La₆GaAl₂ in Immm was studied in DFT (r2SCAN), where its imaginary part of the interband dielectric function at 0.5 eV equals 80, its imaginary part of the interband dielectric function at 0.75 eV equals 51, its imaginary part of the interband dielectric function at 1 eV equals 41, its imaginary part of the interband dielectric function at 1.25 eV equals 37, its imaginary part of the interband dielectric function at 1.5 eV equals 29 and its imaginary part of the interband dielectric function at 2 eV equals 22.
Within DFT (r2SCAN), Ca2Al7 in R-3m is found to have an imaginary part of the interband dielectric function at 0.5 eV of 165, an imaginary part of the interband dielectric function at 0.75 eV of 72, an imaginary part of the interband dielectric function at 1 eV of 45, an imaginary part of the interband dielectric function at 1.25 eV of 39, an imaginary part of the interband dielectric function at 1.5 eV of 37 and an imaginary part of the interband dielectric function at 2 eV of 26.
Within DFT (r2SCAN), Zr4CuInC2 in P-6m2 is found to have an imaginary part of the interband dielectric function at 3 eV of 15 and an imaginary part of the interband dielectric function at 5 eV of 10.
BaCu₈Zn₄ in I4/mmm was studied in DFT (r2SCAN), where its imaginary part of the interband dielectric function at 3 eV equals 8.7 and its imaginary part of the interband dielectric function at 5 eV equals 5.1.
Within DFT (r2SCAN), La₂ScAu₃Al₄ in P4̄m2 is found to have an imaginary part of the interband dielectric function at 3 eV of 10 and an imaginary part of the interband dielectric function at 5 eV of 7.8.
SmCuP2 in I4/mmm was studied in DFT (r2SCAN), where its imaginary part of the interband dielectric function at 3 eV equals 11 and its imaginary part of the interband dielectric function at 5 eV equals 8.5.
YIr₃Zn₂ in P6/mmm was studied in DFT (r2SCAN), where its imaginary part of the interband dielectric function at 0.5 eV equals 66, its imaginary part of the interband dielectric function at 0.75 eV equals 49, its imaginary part of the interband dielectric function at 1 eV equals 46, its imaginary part of the interband dielectric function at 1.25 eV equals 48, its imaginary part of the interband dielectric function at 1.5 eV equals 43 and its imaginary part of the interband dielectric function at 2 eV equals 19.
Within DFT (r2SCAN), ScNiAlN in P4/nmm is found to have an imaginary part of the interband dielectric function at 0.5 eV of 35, an imaginary part of the interband dielectric function at 0.75 eV of 22, an imaginary part of the interband dielectric function at 1 eV of 16, an imaginary part of the interband dielectric function at 1.25 eV of 12, an imaginary part of the interband dielectric function at 1.5 eV of 9.2 and an imaginary part of the interband dielectric function at 2 eV of 11.
Within r2SCAN+rVV10, La3SnN in P63/mmc is found to have an imaginary part of the interband dielectric function at 0.5 eV of 39, an imaginary part of the interband dielectric function at 0.75 eV of 29, an imaginary part of the interband dielectric function at 1 eV of 19, an imaginary part of the interband dielectric function at 1.25 eV of 17, an imaginary part of the interband dielectric function at 1.5 eV of 16 and an imaginary part of the interband dielectric function at 2 eV of 11.
Within DFT (r2SCAN), CsCl-type ZrOs is found to have an imaginary part of the interband dielectric function at 3 eV of 25 and an imaginary part of the interband dielectric function at 5 eV of 15.
Within DFT (r2SCAN), ScRhCuAl in F4̄3m is found to have an imaginary part of the interband dielectric function at 3 eV of 13 and an imaginary part of the interband dielectric function at 5 eV of 13.
Mg₃Ag₁₃ in P4mm was studied in DFT (r2SCAN), where its imaginary part of the interband dielectric function at 3 eV equals 4.7 and its imaginary part of the interband dielectric function at 5 eV equals 3.6.